Simulation summary

Formula  Space group  Theory  Result
Li2BiCuI6  No. 146  r2SCAN+D4  unit-cell volume (hexagonal axes) 1046 Å³; number of atoms in the cell 30
double perovskite Ba2MgWO6  -  r2SCAN+U  unit-cell volume 534.4 Å³; number of atoms in the cell 40
Sc3SiSe2  C2/c  r2SCAN+rVV10  unit-cell volume 487.0 Å³; number of formula units Z 4
Ba2SbVO6  No. 6  revPBE  unit-cell volume (10 atoms) 190.7 Å³
BiSb3Te6  No. 8  PBE+D3(BJ)  unit-cell volume 625.7 Å³; number of atoms in the cell 20
TaW2  No. 69  PET-OMat-S (machine-learned potential)  unit-cell volume (12 atoms) 201.1 Å³
NbMoNi14  No. 123  r2SCAN meta-GGA  unit-cell volume (Z = 1) 178.6 Å³
MgMn2SbO6  No. 1  r2SCAN meta-GGA  unit-cell volume 109.2 Å³; number of atoms in the cell 10
Nb10PdPt  C2/m  PET-OMAD-S (machine-learned potential)  unit-cell volume (Z = 2) 408.3 Å³; volume per atom 17.01 Å³
tetragonal YSi2  -  DFT (PBEsol)  unit-cell volume 224.5 Å³; number of formula units Z 4
IrPt2Ag  No. 47  DFT (PBEsol)  unit-cell volume 60.37 Å³; number of atoms in the cell 4
Fe2Co7Al3  Immm  DFT (PBEsol)  unit-cell volume 265.5 Å³; number of atoms in the cell 24
Mg4SnGe  No. 123  SevenNet-l3i5 (machine-learned potential)  unit-cell volume 145.3 Å³; number of formula units Z 1; volume per atom 24.22 Å³
TlBiTe2  No. 12  PET-OMAD-S (machine-learned potential)  unit-cell volume (8 atoms) 268.6 Å³; volume per atom 33.57 Å³
Ra2BiTaO6  No. 5  HSE06 hybrid DFT  unit-cell volume (Z = 4) 661.2 Å³
In2Ga5As6Sb  No. 160  HSE06 hybrid DFT  unit-cell volume (hexagonal axes) 1065 Å³; number of formula units Z 3